Rb$_2$PdTe$_2$ (Immm) by r2SCAN meta-GGA => unit cell volume (10 atoms) 355.9 Å³
Mn$_5$In$_3$O$_{14}$ (P31m) by PBE+U => unit cell volume (Z = 1) 308.4 Å³